At the PBE level, RbUS2 (space group R-3m) shows a unit-cell volume (hexagonal axes) of 334.6 Å³ and a number of atoms in the cell of 12.
According to r2SCAN+rVV10, Sn3Se4TeS (space group Cm) has a unit cell volume (18 atoms) of 485.5 Å³.
At the r²SCAN level, ZnZr8N4 (space group I4/m) shows a volume of the unit cell of 421.5 Å³ and a number of atoms in the cell of 26.
At the PBEsol level, MgZn4O5 (space group P3m1) shows a cell volume of 237.1 Å³ and a number of atoms in the cell of 20.
According to SevenNet-0+D3(BJ) (machine-learned potential), Rb2SnSb2 (space group Ibam) has a unit-cell volume of 835.9 Å³ and a number of formula units Z of 4.
According to r²SCAN, YScCr2Si2C (space group Cm) has a conventional cell volume (14 atoms) of 219.7 Å³ and a volume per atom of 15.69 Å³.
At the rVV10 level, ZnSbI (space group Cmcm) shows a volume of the unit cell (Z = 4) of 417.2 Å³.
According to MACE-MPA-0 (machine-learned potential), ScInGaAlS6 (space group R3) has a volume of the conventional unit cell (hexagonal axes) of 599.0 Å³ and a number of atoms in the cell of 30.
According to r²SCAN, Ag2MgF5 (space group Pbcn) has a unit cell volume (Z = 4) of 454.7 Å³.
At the PBEsol level, KCl3 (space group R-3m) shows a volume of the conventional unit cell (hexagonal axes, Z = 3) of 461.0 Å³.
According to HSE06, K2TiBr6 (space group I4/m) has a unit cell volume of 587.8 Å³ and a number of formula units Z of 2.
According to r2SCAN+D3(BJ)+SOC, WVRu6 (space group P-6m2) has a unit cell volume of 109.0 Å³ and a number of formula units Z of 1.